DFT results

When Li2BaSrSb2 (P-3m1, No. 164) is calculated with SevenNet-l3i5 (machine-learned potential), the unit cell volume is 180.1 Å³ and the number of formula units Z is 1.
We ran MACE-MPA-0 (machine-learned potential) on GaBiS2 (P-1) and found that its unit cell volume (Z = 2) is 186.2 Å³ and its volume per atom is 23.27 Å³.